Simulation summary

Formula; Symmetry; Functional; Result
orthorhombic AlNi2Si3; C2221; r²SCAN; (ρλ)_max (worst transport axis) 32.5 ×10⁻¹⁶ Ω m²
tetragonal Cu2PtPd; P4/mmm; r²SCAN; (ρλ)_max (worst transport axis) 10.6 ×10⁻¹⁶ Ω m²
LiTh2Si2; P4/mbm; r²SCAN; (ρλ)_max (worst transport axis) 79.5 ×10⁻¹⁶ Ω m²
BiScRuO6; P-31c; r²SCAN; "(ρλ)_max (worst transport axis) 87.0 ×10⁻¹⁶ Ω m²; current spin polarization -4 %"
CoRhIr; P3m1; r²SCAN; (ρλ)_max (worst transport axis) 11.9 ×10⁻¹⁶ Ω m²
monoclinic AuIr2Ba8; C2/m; r²SCAN; (ρλ)_max (worst transport axis) 57.8 ×10⁻¹⁶ Ω m²
Y2In3; Cmce; r²SCAN; (ρλ)_max (worst transport axis) 30.7 ×10⁻¹⁶ Ω m²
tetragonal Sc6C2Sb3; I4/mmm; r²SCAN; (ρλ)_max (worst transport axis) 215 ×10⁻¹⁶ Ω m²